First-principles data

According to HSE06 + spin-orbit coupling, mobile electrons in orthorhombic Ba2MgAs2 (barium magnesium arsenide) (Cmc21) has a S (600 K, doping 1e+18 cm⁻³) of -509 uV/K, a S (600 K, doping 1e+19 cm⁻³) of -314 uV/K, a S (600 K, doping 1e+20 cm⁻³) of -142 uV/K and a S (600 K, doping 1e+21 cm⁻³) of -59 uV/K. According to HSE06 + spin-orbit coupling, holes in TcP3 (Pnma) has a S (600 K, doping 1e+18 cm⁻³) of 653 uV/K, a S (600 K, doping 1e+19 cm⁻³) of 456 uV/K, a S (600 K, doping 1e+20 cm⁻³) of 265 uV/K and a S (600 K, doping 1e+21 cm⁻³) of 111 uV/K. At the HSE06 + spin-orbit coupling level, positive charge carriers (holes) in orthorhombic YCuHfS4 (yttrium copper hafnium sulfide) (Imma) shows a S (600 K, doping 1e+18 cm⁻³) of 560 uV/K, a S (600 K, doping 1e+19 cm⁻³) of 365 uV/K, a S (600 K, doping 1e+20 cm⁻³) of 196 uV/K and a S (600 K, doping 1e+21 cm⁻³) of 98 uV/K. According to HSE06 + spin-orbit coupling, electrons in Cu2ZnSiSe2S2 (Fmm2) has a S (600 K, doping 1e+18 cm⁻³) of -384 uV/K, a S (600 K, doping 1e+19 cm⁻³) of -199 uV/K and a S (600 K, doping 1e+20 cm⁻³) of -92 uV/K.